{"compound": "1T-TaS₂/BiOI monolayer junction", "method": "r²SCAN+rVV10 with HSE06 band edges", "remark": "this method failed a lab check: a barrier's change between two contacts, against spectra", "p-SBH [eV]": 1.592}
{"compound": "crystalline Hf₃MoC₄/Al₂O₃ stack, with 4.5 interfacial O atoms per nm²", "method": "r²SCAN with HSE06 band edges", "remark": "a learned potential made the glass; doubtful", "p-SBH [eV]": 4.261}
{"compound": "In(001)/BiOI monolayer junction", "method": "r²SCAN+rVV10 with HSE06 band edges", "remark": "this method failed a lab check: a barrier's change between two contacts, against spectra", "p-SBH [eV]": 2.492}
{"compound": "crystalline Hf3Ti on amorphous HfSiO4 with 4.5 O/nm² between them", "method": "r²SCAN with HSE06 band edges", "remark": "a learned potential made the glass; doubtful", "p-SBH [eV]": 4.923}